Calculations on VCrFeSi in F-43m with PBEsol+DMFT yield an electronic heat capacity coefficient γ of 13.320 mJ/(mol K²).

With PBEsol+DMFT, we obtain for Ti2V2C3N in R-3m an electronic heat capacity coefficient γ of 10.440 mJ/(mol K²).

With PBEsol+DMFT, we obtain for the (001) surface of MnGaSi in I4/mmm (9.2 Å film) an electronic heat capacity coefficient γ of 5.013 mJ/(mol K²).

Calculations on Hf3VS2Se6 in P3m1 with PBEsol+DMFT yield an electronic heat capacity coefficient γ of 62.36 mJ/(mol K²).

Calculations on RhPb2 in I4/mcm with PBEsol+DMFT yield an electronic heat capacity coefficient γ of 4.104 mJ/(mol K²).

Calculations on Zr4CoPd in P4/mmm (using the Ti4CoPd cell parameters) with PBEsol+DMFT yield an electronic heat capacity coefficient γ of 14.388 mJ/(mol K²).

With PBEsol+DMFT, we obtain for La2Ir3NiP4 in P-4m2 an electronic heat capacity coefficient γ of 14.02 mJ/(mol K²).

Calculations on Ni2GeS4 in Fd-3m (ε_biax = +1.5% in the (001) plane) with PBEsol+DMFT yield an electronic heat capacity coefficient γ of 25.536 mJ/(mol K²).

With PBEsol+DMFT, we obtain for Co8N in Fm-3m an electronic heat capacity coefficient γ of 151.38 mJ/(mol K²).

With PBEsol+DMFT, we obtain for MnFeAl4 in P4/mmm an electronic heat capacity coefficient γ of 32.652 mJ/(mol K²).

With PBEsol+DMFT, we obtain for W2RuNi in Pmm2 an electronic heat capacity coefficient γ of 9.584 mJ/(mol K²).

With PBEsol+DMFT, we obtain for YNiSn2 in Cmcm an electronic heat capacity coefficient γ of 4.792 mJ/(mol K²).